1. rhombohedral Ag₄BaGe₂ [R3̄m], spin-orbit: if heavy: r2SCAN logarithmic average phonon frequency ω_log in r2SCAN, including any spin-orbit correction 2.0 meV, clean-limit London penetration depth (r2SCAN, with any spin-orbit correction) 65 nm, ξ_clean (r²SCAN, incl. spin-orbit coupling correction, if any) 238 nm, relative width of the superconducting gap distribution on the Fermi surface in r2SCAN, with any spin-orbit coupling correction 72 %, λ⟨ω²⟩ (r2SCAN, with any SOC correction) 52 meV², depairing critical current density in the clean limit 10 MA/cm²